Calculated properties

Formula  Space group  System  Method  G₀W₀ conduction-band effective mass in the light-mass direction [mₑ]  Largest principal electron effective mass (G₀W₀) [mₑ]  Electron DOS effective mass (G0W0) [mₑ]  Assured electron density-of-states effective mass (G0W0) [mₑ]  G0W0 Fermi surface complexity factor for electrons  Assured G₀W₀ conduction-band complexity factor
MgCd₂In₂As₂Se₂S  Imm2, orthorhombic  start: r²SCAN, carriers: electrons  G0W0 from r2SCAN  0.09  0.12  0.11  0.11  0.9  0.9